Task: estimate the HSE06 result for Ag2KPSe4 (I-42m, #121).
Answer: calculated largest energy gap near the Fermi level 1.446 eV and calculated electronic gap between occupied and empty levels 1.446 eV

Q: What does r2SCAN+D3(BJ) give for Li2TaBiO6 (R3)?
A: The calculated largest energy gap near the Fermi level is 2.187 eV and the calculated electronic gap between occupied and empty levels is 2.187 eV.